DFT results

compound, space group, theory, remark, formation enthalpy [eV per atom]
Hf2PbC MAX phase, -, r²SCAN+rVV10, -, -0.8
RhCuIn3, I4mm, r²SCAN, -, -0.1
Ta2Ni8Cu2Zn5Al3, R-3m, r²SCAN, -, -0.3
BaLaMnSe4, Cmcm, r²SCAN+rVV10, -, -1.7
Ca2Zn3Ge, Pmc21, r²SCAN, doubtful: it includes the strain energy of another functional's geometry, -0.4
NaTbO2, I41/amd, r²SCAN, -, -3.0
ordered ZnS0.25Se0.25Te0.5, P-4m2, r²SCAN, doubtful: it includes the strain energy of another functional's geometry, -0.7
YAuCd, P4/mmm, DFT-LDA, doubtful: it includes the strain energy of another functional's geometry, -0.6